Calculated properties

Cr2TaHfC4 in P2/m; PBEsol (remark: not the ground state); volume of the conventional unit cell (8 atoms): 79.76 Å³; volume per atom: 9.970 Å³
ZrCoAs in P4/nmm, tetragonal; RPBE; volume of the conventional unit cell: 110.6 Å³; number of formula units Z: 2
GaPSSe3 in P1, triclinic; r²SCAN; volume of the conventional unit cell (6 atoms): 155.0 Å³
In3NAsSb in Cm, monoclinic; PET-OMAD-S (machine-learned potential); volume of the conventional unit cell (Z = 2): 304.9 Å³
zinc blende gallium monoarsenide in F-43m, cubic; PET-OMat-S (machine-learned potential); volume of the conventional unit cell: 190.6 Å³; number of formula units Z: 4; volume per atom: 23.83 Å³
antimony dioxide in Pna21, orthorhombic; r²SCAN; volume of the conventional unit cell (24 atoms): 312.0 Å³
Ba3Nb2TiO9 in P-3m1, trigonal; SG4; volume of the conventional unit cell (Z = 1): 197.5 Å³
FeGeN2 in P63/mmc, hexagonal; PET-OMat-S (machine-learned potential); volume of the conventional unit cell: 83.04 Å³; number of formula units Z: 2
Cd2SSe in P63mc, hexagonal; PET-MAD-S 1.6 (machine-learned potential); volume of the conventional unit cell (8 atoms): 216.2 Å³; volume per atom: 27.02 Å³
Ni2PCl in P-4m2, tetragonal; PET-OMat-S (machine-learned potential); volume of the conventional unit cell (4 atoms): 62.81 Å³
Li3AlGa2O6 in C2/m, monoclinic; PBEsol; volume of the conventional unit cell (Z = 2): 194.0 Å³
Ba2ZnN2 in I4/mmm, tetragonal; PBE; volume of the conventional unit cell (Z = 2): 229.4 Å³; volume per atom: 22.94 Å³